BaCu₂In [R3̄m, #166], lattice parameters set to BaPt₂In values
functional: r²SCAN
phonon-limited resistivity at 300 K: 34.3 μΩ cm

YAlGe [Cmcm, #63]
functional: r²SCAN
phonon-limited resistivity at 300 K: 18.0 μΩ cm

YTi3 [P63/mmc], on the lattice of YZr3
functional: GGA-PBEsol
phonon-limited resistivity at 300 K: 134.3 μΩ cm

Ti₆O [P3̄1m, #162]
functional: r²SCAN
phonon-limited resistivity at 300 K: 67.0 μΩ cm